Compound, Functional, "n for E ∥ (θ = 5° from z, φ = 180° from x)", "n for E ∥ (θ = 85° from z, φ = 0° from x)", Refractive index nb (E ∥ b), experimental value
gamma-calcium metaphosphate, r²SCAN, 1.577, 1.581, 1.589, "CaP2O6 (phase not stated): refractive index 1.595 (at 589 nm, in the basal plane, uniaxial form)"